{"formula": "C4H7N2O3PZn", "sg": "#19", "xc": "r²SCAN+rVV10", "shear modulus [GPa]": 9.1, "elastic modulus [GPa]": 23.7, "Poisson ratio": 0.31, "mass density [g/cm^3]": 2.14, "bulk modulus B [GPa]": 19.0, "universal anisotropy": 0.74}
{"formula": "MgBeSi2As4", "sg": "#82", "case": "T/K = 600", "xc": "r²SCAN", "lattice thermal conductivity (κl) along [100] [W/mK]": 13, "κph ∥ b [W/mK]": 13, "κL along c [W/mK]": 13}
{"formula": "Fe2Co5SiB2", "sg": "#127", "xc": "r²SCAN", "ρλ product along the least favorable axis [×10⁻¹⁶ Ω m²]": 36.6, "transport spin polarization [%]": 92}
{"formula": "CsNaO8BrCl", "sg": "R3m", "xc": "PBEsol", "computed smallest direct gap [eV]": 3.137}
{"formula": "Fe2Co3", "sg": "I4/mmm", "xc": "r²SCAN", "magnetic moment [μB/atom]": 2.27}
{"formula": "URh2Si2", "sg": "#139", "case": "(110) in-plane biaxial strain of +1.2%", "xc": "r²SCAN", "DOS within ~0.4 eV of EF [states/eV per atom]": 0.516, "largest single-site spin moment (m_max) [μB]": 2.304, "experiment": "unstrained URh2Si2 (ThCr2Si2 type, I4/mmm): ordered moment = 2 μB (for U)"}
{"formula": "NbVN", "sg": "P31m", "xc": "MACE-MPA-0 (machine-learned potential)", "minimum optical phonon frequency ω_min at the Γ point (imaginary modes negative) [1/cm]": 114.4}
{"formula": "BaV2O6·H2O", "sg": "P212121", "xc": "r²SCAN0", "computed lowest direct bandgap [eV]": 6.02}
{"formula": "Y3CuGeSe7", "sg": "#173", "xc": "r²SCAN", "hole Fröhlich polaron binding energy [meV]": 32, "Fröhlich binding energy for electrons [meV]": 24}
{"formula": "cubic Y2O3", "case": "nearest-neighbor O(i)–Ge(Y) pair", "xc": "HSE06", "remark": "the host may rearrange around Ge_Y–O_i(+3)", "complex binding energy (positive if bound) for (Ge(Y)–O(i))^+3 from Ge(Y)^+1 + O(i)^+2 [eV]": 0.53}
{"formula": "ordered Cd0.875Zn0.125Te", "sg": "#216", "xc": "r²SCAN+rVV10 and r²SCAN", "max. thickness-shear k² [%]": 0.3, "thin-film piezo coefficient e31f (max.) [C/m²]": 0.08, "max. energy harvesting FoM [GPa]": 0.1}
{"formula": "Mg3Rh2Pd", "sg": "#65", "xc": "r²SCAN", "bulk modulus B [GPa]": 121}
{"formula": "Hf2N2Se", "sg": "P63/mmc", "xc": "r²SCAN", "remark": "without LO-TO splitting", "top zone-centre optical mode [1/cm]": 645}
{"formula": "ScZnRhO4", "sg": "#74", "xc": "PBEsol", "minimum optical phonon frequency ω_min at the Γ point (imaginary modes negative) [1/cm]": 102.8}
{"formula": "ThB4O8", "sg": "#15", "case": "T/K = 300", "xc": "r²SCAN", "third-order force as a percentage of the second-order force for classical thermal displacements": 10, "four-phonon percentage of the total scattering rate of heat-carrying phonons": 5, "Wigner coherence term as a percentage of total κL": 4}
{"formula": "β-NaFeO2-type LiGaSe2", "case": "T/K = 300", "xc": "r²SCAN", "phonon frequency at 50% of cumulative κ_lat (grain size 100 nm) [1/cm]": 49, "phonon frequency at 90% of cumulative κ_lat (grain size 100 nm) [1/cm]": 100}
{"formula": "2H-MoS2", "case": "point defect Ba(Mo)", "xc": "HSE06", "remark": "further charges may be stable", "ε(-1/0) − Ev [eV]": 0.29, "Ec − ε(-1/0) [eV]": 1.16, "ε(-2/-1) − Ev [eV]": 1.23, "Ec − ε(-2/-1) [eV]": 0.22}
{"formula": "K2CrH5", "sg": "#123", "xc": "HSE06", "remark": "doubtful: it includes the strain energy of another functional's geometry", "ΔEf [eV atom⁻¹]": -0.24}
{"formula": "Cs2Ba(O2)2", "sg": "#122", "xc": "r²SCAN", "number of 5p electrons per cesium atom in filled states": 5.9, "band center ε_5p − E_VBM of occupied Cs states [eV]": -8.36, "number of 5p electrons per barium atom in filled states": 5.9, "band center ε_5p − E_VBM of occupied Ba states [eV]": -11.27, "number of 2p electrons per oxygen atom in filled states": 4.7, "band center ε_2p − E_VBM of occupied O states [eV]": -2.59}
{"formula": "CrTi2S6", "sg": "#12", "xc": "r²SCAN+rVV10", "ρλ product along the least favorable axis [×10⁻¹⁶ Ω m²]": 75.5, "transport spin polarization [%]": -2}
{"formula": "Ru2In3Pb", "sg": "#47", "xc": "r²SCAN", "mass density [g/cm^3]": 9.640, "average nearest-neighbour interatomic distance [angstrom]": 2.762}
{"formula": "ordered ZrS1.5Se0.5", "sg": "#164", "xc": "r²SCAN+D3(BJ)", "hole eff. mass (directional harmonic avg.) [m_e]": 0.729}
{"formula": "BeCdSi2As4", "sg": "#82", "case": "hole carriers", "xc": "r²SCAN with spin–orbit coupling", "maximum S²σ/τ at 300 K for abs(S) ≥ 100 μV/K [×10¹⁰ W/(m K² s)]": 8.4}
{"formula": "Sr6Ru3O14", "sg": "#143", "xc": "r²SCAN", "average Bader volume of Sr [Å3]": 17.0, "average Bader volume of Ru [Å3]": 11.9, "average Bader volume of O [Å3]": 15.7}
{"formula": "MgZn2Al3Sb3Te3", "sg": "#8", "xc": "SCAN+rVV10", "average volume per atom [Å^3/atom]": 29.4}
{"formula": "Ag2CuPS4", "sg": "I-4", "xc": "r²SCAN", "electron effective mass m* [m_e]": 0.25}
{"formula": "BaSrMgAsP", "sg": "#36", "xc": "r²SCAN with spin–orbit coupling", "ratio of electrical conductivity to relaxation time at 600 K without doping [×10¹⁸ per Ω m s]": 2.8e-05, "ratio of electrical conductivity to relaxation time at 900 K without doping [×10¹⁸ per Ω m s]": 0.0029}
{"formula": "SrPtSi", "sg": "#198", "xc": "r²SCAN", "electronic density of states at the Fermi level N(EF) [per eV per atom]": 0.17}
{"formula": "Tl2Ca4O6(CO3)", "sg": "#44", "xc": "r²SCAN", "first-neighbor distance r(C–O) [angstrom]": 1.28, "first-neighbor distance r(Tl–O) [angstrom]": 2.11, "first-neighbor distance r(Ca–O) [angstrom]": 2.32}
{"formula": "ThOS", "sg": "#129", "xc": "r²SCAN", "size of the O NMR quadrupolar coupling CQ [MHz]": 0.385, "max. NQR freq. (O) [MHz]": 0.115, "sulfur electric field gradient (Vzz) [×10²¹ V/m²]": -2.19, "asymmetry parameter η of the S EFG tensor": 0.00, "size of the S NMR quadrupolar coupling CQ [MHz]": 3.67, "max. NQR freq. (S) [MHz]": 1.84}
{"formula": "Al2SiO5", "sg": "C2/c", "xc": "SCAN", "ΔEf [eV atom⁻¹]": -3.17, "experiment": "Al2SiO5 (phase not stated): formation enthalpy = -3.358 eV/atom (298 K)"}
{"formula": "Ba3P6O6N8", "sg": "#147", "case": "hole carriers", "xc": "HSE06 with spin–orbit coupling", "Seebeck coefficient S at T = 300 K and doping concentration 1e+18 cm⁻³ [uV/K]": 599, "Seebeck coefficient S at T = 300 K and doping concentration 1e+19 cm⁻³ [uV/K]": 401, "Seebeck coefficient S at T = 300 K and doping concentration 1e+20 cm⁻³ [uV/K]": 203, "Seebeck coefficient S at T = 300 K and doping concentration 1e+21 cm⁻³ [uV/K]": 40}